crystal & space group & functional & volume of the conventional unit cell [Å³] & number of atoms in the cell \\
\hline
SnHgCu2Se2Te2 & No. 42 & r²SCAN & 878.3 & 32 \\